Computed values

HfTiMoCo (P4mm) by r2SCAN (remark: doubtful) => maximum local spin moment 1.142 μ_B
BaSrLaFeO6 (F-43m) by MS2 (remark: not the ground state) => maximum local spin moment 2.464 μ_B
BaPbMnO4 (I4mm) by HSE06 (remark: doubtful: the result may have an error that comes from the set-up or the analysis) => maximum local spin moment 2.674 μ_B
VGd2AsO8 (I-4m2), m/n superlattice, m = 1, n = 1 by PBEsol+U => maximum local spin moment 6.849 μ_B
EuFCl (P4/nmm), +2% uniaxial strain along [001], other dimensions held by TASK => maximum local spin moment 6.621 μ_B
MoO2Cl2 (Cc), neutral Cl vacancy (site 2 of 2), 30-atom cell by r2SCAN (remark: doubtful: the result may have an error that comes from the set-up or the analysis) => maximum local spin moment 0.373 μ_B
NiCuBa2O4 (C2/m), -3% (001) biaxial strain, out-of-plane dimension fixed by TASK => maximum local spin moment 0.516 μ_B
CuSiO3 (Pmma), biaxially strained by -1.6% in the (001) plane by PBE0 (remark: not the ground state) => maximum local spin moment 0.750 μ_B